Simulation summary

We ran r²SCAN on MnRhPt (Pmm2) and found that its maximum local moment m$_{max}$ is 4.01 μB, its spontaneous magnetization is 0.43 T, its magnitude of the spin polarization at the Fermi level is 40 % and its energy of the lowest non-ferromagnetic order relative to the ferromagnetic state is -165.7 meV per magnetic atom.
When tetragonal NiPtCu (No. 107) is calculated with r²SCAN (remark: the magnetic order is undecided), the maximum local moment m$_{max}$ is 0.78 μB, the spontaneous magnetization is 0.29 T, the magnitude of the spin polarization at the Fermi level is 60 % and the energy of the lowest non-ferromagnetic order relative to the ferromagnetic state is 0.0 meV per magnetic atom.
We ran r²SCAN on MgRhPdSb (P4/nmm) and found that its maximum local moment m$_{max}$ is 0.39 μB, its spontaneous magnetization is 0.00 T, its magnitude of the spin polarization at the Fermi level is 0.00 % and its energy of the lowest non-ferromagnetic order relative to the ferromagnetic state is -14.7 meV per magnetic atom.
We ran r²SCAN on cubic ScZrFe$_4$ (No. 216) and found that its maximum local moment m$_{max}$ is 2.51 μB, its spontaneous magnetization is 0.92 T, its magnitude of the spin polarization at the Fermi level is 19 % and its energy of the lowest non-ferromagnetic order relative to the ferromagnetic state is 177 meV per magnetic atom.